Computed values

Within r2SCAN meta-GGA, Na3Bi2MnS6 (space group C2/m) is found to have an average QTAIM charge of Na of 0.86 e, an average QTAIM charge of Bi of 1.38 e, an average QTAIM charge of Mn of 1.38 e and an average QTAIM charge of S of -1.12 e. Within r2SCAN meta-GGA, tetragonal WV₃ (space group No. 123) is found to have an average QTAIM charge of V of 0.41 e and an average QTAIM charge of W of -1.24 e. Within r2SCAN meta-GGA, orthorhombic Ta₂CoCaN₄ (space group No. 63) is found to have an average QTAIM charge of Ca of 1.48 e, an average QTAIM charge of Co of 0.64 e, an average QTAIM charge of Ta of 2.33 e and an average QTAIM charge of N of -1.70 e. tetragonal Cs₈PI₅ (space group No. 82) was studied in r²SCAN+rVV10, where its average QTAIM charge of Cs equals 0.75 e, its average QTAIM charge of P equals -1.89 e and its average QTAIM charge of I equals -0.82 e. NiPtCuSn (space group Pmmm) was studied in r2SCAN meta-GGA, where its average QTAIM charge of Ni equals -0.01 e, its average QTAIM charge of Pt equals -0.90 e, its average QTAIM charge of Cu equals 0.16 e and its average QTAIM charge of Sn equals 0.75 e. Within r2SCAN meta-GGA, orthorhombic Rh₂La₃Ge₃ (space group No. 63) is found to have an average QTAIM charge of La of 1.42 e, an average QTAIM charge of Rh of -1.06 e and an average QTAIM charge of Ge of -0.72 e. Within r2SCAN meta-GGA, tetragonal Pt₄La₂Si₃Sb (space group No. 115) is found to have an average QTAIM charge of La of 1.65 e, an average QTAIM charge of Pt of -1.38 e, an average QTAIM charge of Si of 0.60 e and an average QTAIM charge of Sb of 0.43 e. tetragonal InPd₆Sc (space group No. 123) was studied in r2SCAN meta-GGA, where its average QTAIM charge of Sc equals 1.66 e, its average QTAIM charge of Pd equals -0.42 e and its average QTAIM charge of In equals 0.83 e. Within r2SCAN meta-GGA, trigonal NbGa₂Ba₃O₉ (space group No. 164) is found to have an average QTAIM charge of Ba of 1.58 e, an average QTAIM charge of Ga of 1.99 e, an average QTAIM charge of Nb of 2.81 e and an average QTAIM charge of O of -1.28 e. orthorhombic Sc₅Sb₄Te (space group No. 71) was studied in r²SCAN+rVV10, where its average QTAIM charge of Sc equals 1.58 e, its average QTAIM charge of Sb equals -1.63 e and its average QTAIM charge of Te equals -1.36 e. Within r2SCAN meta-GGA, orthorhombic Ga₇Fe₅Zr (space group No. 44) is found to have an average QTAIM charge of Zr of 1.50 e, an average QTAIM charge of Fe of -0.08 e and an average QTAIM charge of Ga of -0.16 e. orthorhombic Zr₂B (space group No. 63) was studied in r2SCAN meta-GGA, where its average QTAIM charge of Zr equals 0.63 e and its average QTAIM charge of B equals -1.25 e.